Calculations on neutral antisite Ga on the As sublattice (next to 2 Al and 2 Ga) in Al₅As₂GaP₄ [Cm] (cell size N_atoms = 36) with r²SCAN yield an average outward movement of the atoms coordinating the defect site of 0.035 Å and a maximum host-atom displacement of 0.138 Å.

With HSE06+SOC, we obtain for hole transport in ordered ZnSe₀.₈₇₅S₀.₁₂₅ [F4̄3m] a maximum power factor per unit relaxation time (PF/τ) for Seebeck magnitudes ≥ 100 μV/K at 300 K of 6.8 ×10¹⁰ W/(m K² s) and a maximum power factor per unit relaxation time (PF/τ) for Seebeck magnitudes ≥ 100 μV/K at 600 K of 24 ×10¹⁰ W/(m K² s).

With r²SCAN, we obtain for In replacing Sn in CaLaPt₄Sn₂ [P6̄m2] (1 in every 8 substituted) a substitution energy E_sub of 0.0 eV.

With HSE06, we obtain for a-Si₀.₃₆Al₀.₃₁La₀.₂₅Ta₀.₀₈O₁.₃₂₄N₀.₂₉₁ (remark: a learned potential made the glass) a theoretical energy gap including band tails of 4.449 eV.

Calculations on NaRbS₄W [P2₁/m] with r2SCAN+rVV10 yield an atomisation energy per atom including spin-orbit effects of 4.23 eV atom⁻¹.

With r2SCAN+U, we obtain for Sr2CoPdO5 [Cmc21] an elastic stiffness constant C11 of 225 GPa, an elastic stiffness constant C12 of 45.5 GPa, an elastic stiffness constant C13 of 43.7 GPa, an elastic stiffness constant C22 of 128 GPa, an elastic stiffness constant C23 of 64.6 GPa and an elastic stiffness constant C33 of 88.0 GPa.

With PBE, we obtain for Ba3Gd2P4S16 [Pbcn] a formation energy from the elements of -1.2 eV atom⁻¹.

With r²SCAN, we obtain for AuLa₅Zn₄ [P4/mmm] a ρλ product along the least favorable axis of 21.6 ×10⁻¹⁶ Ω m² and a spin polarisation of the current of 1 %.